Calculated properties

Calculations on stannite Cu₂ZnGeTe₄ with HISS yield a unit-cell volume of 434.0 Å³, a number of formula units Z of 2 and a volume per atom of 27.13 Å³. With HSEsol, we obtain for triclinic Tl₂Hg₄AlCl₉ in P1 a unit cell volume (16 atoms) of 500.3 Å³ and a volume per atom of 31.27 Å³.